{"formula": "PtRuCaSi2", "sg": "I-4m2, No. 119", "xc": "r²SCAN", "shear elastic modulus [GPa]": 89.7, "Young's modulus of elasticity [GPa]": 221, "Poisson coefficient": 0.23, "ρ_calc [g/cm^3]": 7.73, "incompressibility K [GPa]": 136, "elastic anisotropy index Aᵁ": 0.23}